First-principles data

Formula; Space group; Theory; Result
BaAgCuGeS4; I-4; r²SCAN; volume of the conventional unit cell (Z = 2) 360.0 Å³
ZrPb2S3Se3; P3m1; r2SCAN+D3(BJ); volume of the conventional unit cell (Z = 1) 229.9 Å³
Cs4Cu3Ag; Pmm2; r²SCAN; "volume of the conventional unit cell 317.9 Å³; number of atoms in the cell 8; volume per atom 39.74 Å³"
NaLiSnF6; P312; r²SCAN; "volume of the conventional unit cell (9 atoms) 108.4 Å³; volume per atom 12.04 Å³"
ReO3-type calcium zirconium hexafluoride; -; r2SCAN-L; "volume of the conventional unit cell 618.9 Å³; number of atoms in the cell 32"
HfZrTi2As2; I4mm; GGA-PBEsol; "volume of the conventional unit cell (12 atoms) 204.2 Å³; volume per atom 17.01 Å³"
Ba2VTaO6; P4/mmm; MACE-MPA-0 (machine-learned potential); "volume of the conventional unit cell 139.9 Å³; number of formula units Z 1; volume per atom 13.99 Å³"
cubic boron monoarsenide; F-43m; PET-OMAD-S (machine-learned potential); "volume of the conventional unit cell 109.1 Å³; number of atoms in the cell 8"
B2AlN3; Imm2; DFT-LDA; "volume of the conventional unit cell 85.20 Å³; number of formula units Z 2"
Eu2CN2Cl2; C2/m; GGA-PBEsol; volume of the conventional unit cell (14 atoms) 273.5 Å³
Ba12SrO6(O2)7; I4/mmm; r²SCAN; "volume of the conventional unit cell 1200 Å³; number of atoms in the cell 66"
UZr2S6; P-31m; r2SCAN+rVV10; "volume of the conventional unit cell 219.2 Å³; number of formula units Z 1"
strontium zirconium trioxide; Pnma; revPBE+D3; volume of the conventional unit cell (20 atoms) 277.6 Å³
MgTiPtCu; F-43m; r²SCAN; "volume of the conventional unit cell 240.1 Å³; number of atoms in the cell 16"
HfO2; Pbca; GGA-PBE; "volume of the conventional unit cell 280.1 Å³; number of atoms in the cell 24; volume per atom 11.67 Å³"
ZrNbVGe6; P2; HSE12s; volume of the conventional unit cell (9 atoms) 143.8 Å³
CdZr3C2; P63/mmc; r²SCAN; "volume of the conventional unit cell 200.0 Å³; number of atoms in the cell 12"
GeSi2C3; P3m1; r2SCAN-L; "volume of the conventional unit cell 130.6 Å³; number of formula units Z 2"
β-diboron trioxide; -; GGA-PBEsol; "volume of the conventional unit cell 149.6 Å³; number of atoms in the cell 20"
HfSb; P213; r²SCAN; volume of the conventional unit cell (8 atoms) 176.6 Å³
Y4InSe2S; I4/mmm; GGA-PBEsol; "volume of the conventional unit cell 381.1 Å³; number of formula units Z 2"
Cd2SeTe; R3m; MACE-MPA-0+D3(BJ) (machine-learned potential); "volume of the conventional unit cell (hexagonal axes) 382.8 Å³; number of formula units Z 3"
SrAlSnH; P3m1; GGA-PBEsol; "volume of the conventional unit cell 86.09 Å³; number of atoms in the cell 4"
La2Pd4GaAl3; P-4m2; GGA-PBEsol; "volume of the conventional unit cell 192.0 Å³; number of formula units Z 1"
BaAs2O6; C2/c; GGA-PBEsol; volume of the conventional unit cell (36 atoms) 506.8 Å³
Si3C5; P-43m; GGA-PBEsol; volume of the conventional unit cell (8 atoms) 73.35 Å³
TiAl5; C2/m; GGA-PBE; "volume of the conventional unit cell 196.7 Å³; number of formula units Z 2"
Sr2MnNbO6; I4/m; MACE-MPA-0 (machine-learned potential); "volume of the conventional unit cell 260.5 Å³; number of atoms in the cell 20; volume per atom 13.03 Å³"
Sn4N; Cmmm; TPSS; "volume of the conventional unit cell 228.8 Å³; number of formula units Z 2; volume per atom 22.88 Å³"
NaYTa2N4; P2/m; GGA-PBE; volume of the conventional unit cell (8 atoms) 95.44 Å³
YScO2; R-3m; GGA-PBEsol; volume of the conventional unit cell (hexagonal axes, 12 atoms) 196.2 Å³
AlInGa10P8As4; Cm; GGA-PBEsol; "volume of the conventional unit cell 1026 Å³; number of formula units Z 2"